DFT results

MgFeAlO4 (P4122) by r2SCAN+U => zz component of the Mg electric-field-gradient tensor in its principal axis system 0.108 ×10²¹ V/m², asymmetry parameter of the electric field gradient at Mg 0.57, Mg quadrupolar coupling magnitude 0.522 MHz, highest nuclear quadrupole resonance frequency of magnesium 0.148 MHz, zz component of the Fe electric-field-gradient tensor in its principal axis system -3.23 ×10²¹ V/m², asymmetry parameter of the electric field gradient at Fe 0.18
YScZn2 (P4/mmm) by r²SCAN => zz component of the Zn electric-field-gradient tensor in its principal axis system 0.57 ×10²¹ V/m², asymmetry parameter of the electric field gradient at Zn 0.18, Zn quadrupolar coupling magnitude 1.69 MHz, highest nuclear quadrupole resonance frequency of zinc 0.504 MHz
K2AgVS4 (Fddd) by r2SCAN+rVV10 => zz component of the V electric-field-gradient tensor in its principal axis system 1.77 ×10²¹ V/m², asymmetry parameter of the electric field gradient at V 0.83, V quadrupolar coupling magnitude 2.23 MHz, highest nuclear quadrupole resonance frequency of vanadium 0.442 MHz, zz component of the S electric-field-gradient tensor in its principal axis system -4.15 ×10²¹ V/m², asymmetry parameter of the electric field gradient at S 0.98
Rb2CaThS4 (P2/m) by r2SCAN+rVV10 => zz component of the Ca electric-field-gradient tensor in its principal axis system 1.16 ×10²¹ V/m², asymmetry parameter of the electric field gradient at Ca 0.19, Ca quadrupolar coupling magnitude 1.15 MHz, highest nuclear quadrupole resonance frequency of calcium 0.245 MHz, zz component of the Th electric-field-gradient tensor in its principal axis system 20.4 ×10²¹ V/m², asymmetry parameter of the electric field gradient at Th 0.73
PtV2Te6 (C2/m) by r2SCAN+rVV10 => zz component of the V electric-field-gradient tensor in its principal axis system -1.27 ×10²¹ V/m², V quadrupolar coupling magnitude 1.60 MHz, highest nuclear quadrupole resonance frequency of vanadium 0.343 MHz
SrMg2Zn4 (I4/mmm) by r²SCAN => zz component of the Sr electric-field-gradient tensor in its principal axis system 0.25 ×10²¹ V/m², asymmetry parameter of the electric field gradient at Sr 0.00, Sr quadrupolar coupling magnitude 1.81 MHz, highest nuclear quadrupole resonance frequency of strontium 0.302 MHz, zz component of the Mg electric-field-gradient tensor in its principal axis system -0.12 ×10²¹ V/m², asymmetry parameter of the electric field gradient at Mg 0.00
Ba5Sr (Cm) by r²SCAN => zz component of the Sr electric-field-gradient tensor in its principal axis system 1.67 ×10²¹ V/m², asymmetry parameter of the electric field gradient at Sr 0.35, Sr quadrupolar coupling magnitude 12.3 MHz, highest nuclear quadrupole resonance frequency of strontium 2.03 MHz
ZrTaGe2Sb2 (P4mm) by r²SCAN => zz component of the Zr electric-field-gradient tensor in its principal axis system -2.67 ×10²¹ V/m², asymmetry parameter of the electric field gradient at Zr 0.00, Zr quadrupolar coupling magnitude 11.4 MHz, highest nuclear quadrupole resonance frequency of zirconium 3.41 MHz, zz component of the Ta electric-field-gradient tensor in its principal axis system -17.5 ×10²¹ V/m², asymmetry parameter of the electric field gradient at Ta 0.00